Calculated properties

Crystal & Space group & Theory & Result \\
\hline
zinc-blende CdTe & F-43m & PBE+D4 & unit cell volume 276.8 Å³; number of atoms in the cell 8 \\
InI$_2$Br & P1 & r²SCAN+rVV10 & unit cell volume 293.6 Å³; number of formula units Z 2 \\
C$_{10}$H$_6$O$_2$ & P$\bar{1}$ & r²SCAN+D3(BJ) & unit cell volume (Z = 2) 350.6 Å³ \\
NbCoSi & Imma & r2SCAN & unit cell volume 153.6 Å³; number of formula units Z 4; volume per atom 12.80 Å³ \\